DFT results

At the r2SCAN level, the (100) facet of iron silicide Fe5Si3 (Im-3m) (top layer 4 Fe, then FeSi3) shows a work function of 4.4 eV.